DFT results

Formula & Symmetry & Functional & Result \\
\hline
cubic NaSrPbNbO$_{6}$ & F$\bar{4}$3m, No. 216 & MACE-MPA-0 (machine-learned potential) & unit cell volume 575.0 Å³; number of formula units Z 4 \\
tetragonal K$_{3}$Cu$_{6}$S$_{7}$ & P$\bar{4}$m2, No. 115 & r2SCAN & cell volume V (Z = 1) 312.5 Å³ \\
Ba4Sn2SO7 & C2/m & HSE06 & conventional cell volume 509.5 Å³; number of atoms in the cell 28 \\
AlMo3N5 & P2/c & r2SCAN & unit cell volume 730.8 Å³; number of atoms in the cell 72; volume per atom 10.15 Å³ \\
Al2Ga2Sb3As & P3m1 & PET-OMat-S (machine-learned potential) & unit cell volume 227.2 Å³; number of formula units Z 1; volume per atom 28.40 Å³ \\
tetragonal NbNTe & P4/nmm, No. 129 & r2SCAN+rVV10 & cell volume V 113.3 Å³; number of formula units Z 2; volume per atom 18.88 Å³ \\
tetragonal Ba$_{2}$AgO$_{4}$ & I4/mmm, No. 139 & PBEsol & volume of the unit cell (Z = 2) 220.0 Å³; volume per atom 15.71 Å³ \\
cubic TaAlW$_{2}$ & Fm$\bar{3}$m, No. 225 & r2SCAN & conventional cell volume (16 atoms) 257.2 Å³ \\
tetragonal Cu$_{2}$AuVSe$_{4}$ & P$\bar{4}$2m, No. 111 & r2SCAN & cell volume 187.1 Å³; number of atoms in the cell 8 \\
monoclinic C$_{22}$H$_{12}$S$_{4}$ & C2/c, No. 15 & r2SCAN+rVV10 & cell volume V 1698 Å³; number of atoms in the cell 152 \\
orthorhombic Mn$_{2}$SiO$_{4}$ & Pnma, No. 62 & RPBE & conventional cell volume (28 atoms) 356.4 Å³ \\
trigonal Sn$_{3}$S$_{4}$Se$_{2}$ & P$\bar{3}$m1, No. 164 & PBE+D3(BJ) & cell volume V 211.9 Å³; number of atoms in the cell 9 \\
monoclinic Si$_{5}$O$_{7}$Cl$_{6}$ & C2, No. 5 & r2SCAN & volume of the unit cell 801.0 Å³; number of atoms in the cell 36 \\
tetragonal ScCr$_{2}$Ge$_{2}$ & I4/mmm, No. 139 & HSE06 & volume of the conventional unit cell (Z = 2) 173.7 Å³; volume per atom 17.37 Å³ \\
NaNi2AlO6 & Pnma & r2SCAN+U+rVV10 & volume of the conventional unit cell (80 atoms) 725.6 Å³ \\
triclinic La$_{2}$AsO$_{4}$(N$_{3}$) & P$\bar{1}$, No. 2 & r2SCAN+rVV10 & cell volume (20 atoms) 338.0 Å³; volume per atom 16.90 Å³ \\